First-principles data

formula  space group  functional  remark  magnetic moment [μB/formula unit]
Cd$_4$TeS$_3$  Pmn2$_1$, no. 31  r2SCAN+rVV10  -  0.00
HgSe  P1, no. 1  r2SCAN+rVV10  -  0.00
Sr$_3$Mg$_3$Sb$_4$  I$\bar{4}$3d, no. 220  r2SCAN  -  0.00
BiInF$_6$  R$\bar{3}$, no. 148  HSE06+D3  -  0.00
H$_3$SI  P6$_3$mc, no. 186  r2SCAN+D4  -  0.00
Cr$_2$MnFe  P4/mmm, no. 123  LDA  another spin order may be lower  2.35
NaFeO$_2$  C2/c, no. 15  r2SCAN+U  -  0.00
gadolinium orthoferrite (GdFeO3)  -  r2SCAN0  in its own antiferromagnetic order  0.00
RuPtGa$_3$  I4mm, no. 107  r2SCAN  -  0.00
Ba$_2$LaIrO$_6$  C2/m, no. 12  BEEF-vdW  other calculations of this phase find no net moment  2.0
Mo$_2$Te$_3$S  Cm, no. 8  r2SCAN+D4  -  0.00
SrMn$_2$Ge  P4/nmm, no. 129  r2SCAN  -  1.8
Cs2KYF6  Fm-3m  HSE06  -  0.00
Nb2MoSiTe6  Pnma  r2SCAN+rVV10  -  0.00
Co5Ni  Cmmm  LDA  -  8.51
Cs2CuMnCl6  I4/mmm  HSE06  doubtful  4.0
MnFePt2  P4/mmm  r2SCAN  -  0.00
Zr4V3Fe3W2  R-3m  r2SCAN  another spin order may be lower  4.26
Ba3AlWN5  P21/c  r2SCAN  -  0.00
ZnRh3O6  Cmmm  r2SCAN  -  0.27
Mg2TiCd  P4/mmm  AM05  not the ground state  0.00
CrTiCN  P4/mmm, no. 123  PBE  not the ground state  2.38
Ge$_2$AsTe$_6$  C2/c, no. 15  r2SCAN  -  0.00
CaLa3MgAlO8  Amm2  HSE06  -  0.00
Y2VPt3  R-3m  r2SCAN  another spin order may be lower  2.51
ZnScN  Pbcm, no. 57  r2SCAN  -  0.00
Bi$_2$AcO$_4$I  P4/mmm, no. 123  r2SCAN+rVV10  -  0.00
CuGa  R$\bar{3}$m, no. 166  r2SCAN+rVV10  -  0.00
Nb2Be2Ge  P4/mbm  r2SCAN  -  0.00
ThReB$_4$  Cmmm, no. 65  r2SCAN+rVV10  -  0.00
YSc3O6  Ia-3  r2SCAN  -  0.00
BaNi3As2  P6/mmm  r2SCAN  -  0.00